{"formula": "Pd2B on BP(001)", "xc": "r²SCAN with HSE06 band edges", "remark": "this method failed its lab check", "Schottky barrier height for electrons [eV]": 1.34, "Schottky barrier height for holes [eV]": 0.61}
{"formula": "CuI(100) (F-43m)/InP(100) (F-43m) heterojunction, coincidence cell 2", "xc": "r²SCAN+rVV10 with HSE06 band edges", "remark": "not checked against measurements", "VBO (CuI − InP) [eV]": 0.66, "CBO (CuI − InP) [eV]": 1.83}
{"formula": "ThFe2Ge2", "sg": "I4/mmm", "xc": "r²SCAN + spin-orbit coupling", "m_orb(Fe) for M ∥ [1 −1 0] [μ_B]": 0.097, "orbital contribution to the Fe magnetic moment with spins oriented along the c axis [μ_B]": 0.080}
{"formula": "Sr2In2Al", "sg": "C2/m", "xc": "r²SCAN", "elastic tensor component C44 [GPa]": 34.0, "elastic tensor component C55 [GPa]": 25.0, "elastic tensor component C66 [GPa]": 24.3, "elastic tensor component C15 [GPa]": -2.4, "elastic tensor component C25 [GPa]": 4.3, "elastic tensor component C35 [GPa]": -1.7}
{"formula": "Rb3YPu2O9", "sg": "P3m1", "xc": "r²SCAN", "me* (DOS) [m_0]": 14, "conduction-band effective DOS at room temperature [per cm³]": 1.3e+21, "energy separation to the next conduction band of the same spin [eV]": 0.00, "ΔE from CBM to opposite-spin CBM [eV]": 0.04, "hole mass [m_0]": 11, "m*_DOS,h [m_0]": 8.4}
{"formula": "LaGa6Pd", "sg": "P4/mmm", "xc": "r²SCAN+SOC", "remark": "doubtful", "DOS near EF (about ±0.2 eV) [states/eV per atom]": 0.273}
{"formula": "SiO2(101) (P4_12_12) on top of Ta2O5(100) (C2/c)", "xc": "r²SCAN+rVV10", "shortest interfacial contact distance [Å]": 1.64}
{"formula": "VRe", "sg": "Pm-3m", "xc": "r²SCAN", "net magnetization [μB/atom]": 0.0}